Simulation summary

Q: What does DFT (r2SCAN) give for Ir2CsO4 (P2_1/m, #11) (remark: the magnetic order is undecided)?
A: The total spin moment per formula unit is 0.00 μB.

Q: What does r2SCAN+rVV10 give for Bi3In2K3 (Cmcm, #63)?
A: The magnetic moment is 0.00 μB/formula unit.

Task: estimate the hybrid DFT (HSE06) result for VSnS3Se (P21/m) (remark: another spin order may be lower).
Answer: net moment 1.32 μB per formula unit

Task: estimate the DFT (r2SCAN) result for Cd2MgSb2 (P4_2/nmc, #137).
Answer: total spin moment per formula unit 0.00 μB

Q: What does DFT (r2SCAN) give for Ni9FeNb2 (P4/mmm, #123)?
A: The magnetic moment is 4.77 μB per formula unit.

Q: What does DFT (r2SCAN) give for MgNaSCl7 (R3, #146)?
A: The total spin moment is 0.00 μB/formula unit.

Task: estimate the r2SCAN0 result for Bi8Ag7CsF32 (Immm, #71).
Answer: net moment 0.00 μB per formula unit

Task: estimate the DFT (r2SCAN) result for Ag3Pt (I4/mmm, #139).
Answer: net moment 0.00 μB per formula unit

Q: What does DFT (r2SCAN) give for LiRhInAl (F-43m)?
A: The magnetic moment per formula unit is 0.00 μB.

Q: What does DFT-PBEsol give for MoSbF6 (R-3, #148) (remark: another spin order may be lower)?
A: The total magnetic moment per formula unit is 3.00 μB.

Q: What does DFT-PBE give for NaBF4 (I41/amd)?
A: The net magnetic moment per formula unit is 0.00 μB.

Q: What does HSEsol give for Ag4MgSnTe4 (R-3m)?
A: The total magnetic moment is 0.00 μB/formula unit.

Q: What does r2SCAN+rVV10 give for CdClF (R-3m, #166)?
A: The total spin moment per formula unit is 0.00 μB.

Task: estimate the DFT (r2SCAN) result for UAu2 (P6/mmm) (remark: not the ground state; doubtful: it relaxed to a cell whose proportions differ from the given one's by over 8%).
Answer: magnetic moment 2.40 μB/formula unit

Task: estimate the DFT (r2SCAN) result for Tl3ZnTb2 (P3m1, #156) (remark: 4f moments left out).
Answer: magnetic moment 0.00 μB per formula unit

Q: What does DFT (r2SCAN) give for ZnSc3N (Imma, #74)?
A: The magnetic moment is 0.00 μB per formula unit.

Q: What does DFT (r2SCAN) give for SbOBr (P4/nmm, #129)?
A: The magnetic moment is 0.00 μB/formula unit.

Task: estimate the r2SCAN+D4 result for GaN4O4F7 (P1, #1).
Answer: total magnetic moment 0.00 μB per formula unit

Q: What does r2SCAN+D4 give for Y2O5C (C2/c, #15)?
A: The total spin moment is 0.00 μB/formula unit.

Q: What does DFT-PBEsol give for Cr3Te (Fm-3m) (remark: doubtful)?
A: The total spin moment per formula unit is 0.43 μB.

Q: What does DFT (r2SCAN) give for MgCN2 (I-42d)?
A: The magnetic moment per formula unit is 0.00 μB.

Task: estimate the HSE03 result for AmCl3 (P63/m).
Answer: total spin moment 6.0 μB/formula unit

Q: What does DFT (r2SCAN) give for BiCo4NaO7 (Cmc2_1, #36)?
A: The magnetic moment is 0.04 μB/formula unit.

Task: estimate the hybrid DFT (HSE06) result for MnPtNi2 (P4/mmm) (remark: doubtful).
Answer: total magnetic moment 5.77 μB per formula unit